Crystal  Space group  Case  Theory  Result
tetragonal O3SrZr  P4/mbm  Zr(3d5/2) photoemission peak  DFT-HSE06  binding energy from the valence band top 177.51 eV
tetragonal Ba2CuO7Si2  P-42_1m  Si(2p) photoemission peak, reference: silicon, in space group 227  DFT-r2SCAN  binding energy from the valence band top 99.69 eV; binding energy shift 0.90 eV; initial state part of the shift -1.14 eV; screening part of the shift 2.04 eV
X2-O5SiY2  C2/c  O(1s) photoemission peak  DFT-HSE06  binding energy from the valence band top 526.80 eV
tetragonal MgO4V2  I4_1/a  Mg(2p3/2) photoemission peak  r²SCAN+U  binding energy from the valence band top 50.71 eV
rhombohedral CrF3  R-3c  Cr(2p3/2) photoemission peak  DFT-HSE06  binding energy from the valence band top 574.38 eV
ZnWO4  P2/c  Zn 2p core level, reference: zinc, in space group 194  DFT-r2SCAN  binding energy from the valence band top 1019.29 eV; binding energy shift -2.51 eV; initial state part of the shift -4.51 eV; screening part of the shift 2.00 eV
SnGe7Te8  R3m  Ge 3d5/2 core level  DFT-HSE06  binding energy from the valence band top 29.54 eV
rhombohedral Al3GaO6  R-3  Al(2p) photoemission peak, reference: aluminium, in space group 225  DFT-r2SCAN  binding energy from the valence band top 71.91 eV; binding energy shift -0.79 eV; initial state part of the shift -3.20 eV; screening part of the shift 2.41 eV
AgCu2AsS4  I-42m  Cu 2p3/2 core level  DFT-HSE06  binding energy from the valence band top 929.60 eV
pyrite-type MgTe2  Pa-3  Mg(2p) photoemission peak, reference: magnesium, in space group 194  DFT-r2SCAN  binding energy from the valence band top 50.10 eV; binding energy shift 0.60 eV; initial state part of the shift -0.22 eV; screening part of the shift 0.81 eV
ilmenite-type O3SnZn  -  Zn(2p) photoemission peak, reference: zinc, in space group 194  DFT-r2SCAN  binding energy from the valence band top 1019.43 eV; binding energy shift -2.37 eV; initial state part of the shift -4.61 eV; screening part of the shift 2.24 eV
B-O5Ta2  -  Ta(4f7/2) photoemission peak  DFT-HSE06  binding energy from the valence band top 22.70 eV